Computed values

We ran r2SCAN on La7Rh5 [C2/m] and found that its resistivity times mean free path along worst axis is 28.5 ×10⁻¹⁶ Ω m².